Simulation summary

Crystal; Symmetry; Functional; Result
TlH5P2O8; C2/c; DFT (r2SCAN); "effective electron mass at 16° to the c direction 0.84 m0; electron effective mass at 16° from the normal to the bc plane 1.2 m0; electron effective mass along b 2.0 m0"
C26H36Cd2N2Se6; P-1; r²SCAN+rVV10; "effective electron mass at 15° to the a direction 1.6 m0; electron effective mass at 11° from the b axis 5.9 m0; electron effective mass at 11° from c* 12 m0"
C2H6N6O2; Cc; r²SCAN+rVV10; "electron effective mass at 6° from c* 12 m0; electron effective mass along b 36 m0; effective electron mass at 6° to the a direction 46 m0"
sodium stannate; C2/c; DFT (r2SCAN); "electron effective mass along b 0.34 m0; electron effective mass along the a axis 0.34 m0; effective mass of electrons along the ab-plane normal 0.40 m0"
rubidium potassium magnesium hydride Rb2KMg3H9; R-3m; DFT (r2SCAN); "in-plane electron effective mass m*_ab 0.40 m0; electron mass parallel to the c-axis 0.47 m0"
C20H24N4O8; P-1; r²SCAN+rVV10; electron effective mass along the a axis 4.8 m0
lanthanum iron oxide La4FeO8; Cmmm; r²SCAN+U; "electron effective mass along b 29 m0; electron effective mass along the a axis 33 m0; electron mass parallel to the c-axis 49 m0"
rubidium terbium plutonium sulfide Rb2Tb2PuS6; C2/m; r²SCAN+rVV10; "electron effective mass along the a axis 22 m0; electron effective mass along b 49 m0"
AgGe2AsS6; C2/c; DFT (r2SCAN); "electron effective mass at 10° from c* 0.84 m0; electron effective mass along b 1.5 m0; effective electron mass at 10° to the a direction 1.7 m0"
cesium thallium telluride CsTlTe; C2/m; r²SCAN+rVV10; "electron effective mass along b 0.24 m0; electron effective mass at 5° from the normal to the bc plane 0.53 m0; effective electron mass at 5° to the c direction 2.3 m0"
MoSe3SBr; P-1; r²SCAN+rVV10; "conduction-band effective mass 6° off the ac-plane normal 0.41 m0; conduction-band effective mass at 3° from [101] 1.2 m0; conduction-band effective mass at 13° from [10−1] 1.7 m0"
rubidium rhodium oxide Rb4RhO4; I4/m; DFT (r2SCAN); electron mass parallel to the c-axis 40 m0
aluminum zirconium bromide AlZrBr7; Pc; r²SCAN+rVV10; "electron effective mass along b 4.5 m0; effective electron mass at 2° to the a direction 14 m0"
Mg3Ga2Br8; C2/m; r²SCAN+rVV10; "conduction-band effective mass at 22° from [101] 0.41 m0; electron effective mass along b 0.67 m0; conduction-band effective mass at 21° from [10−1] 1.2 m0"
lithium scandium bromide LiSc2Br6; C2/c; r²SCAN+rVV10; "electron mass parallel to the c-axis 1.5 m0; m_e* (⊥ bc) 3.8 m0; electron effective mass along b 4.9 m0"
Li4Tb3ErS8; R-3m; DFT (r2SCAN); "in-plane electron effective mass m*_ab 0.49 m0; electron mass parallel to the c-axis 0.61 m0"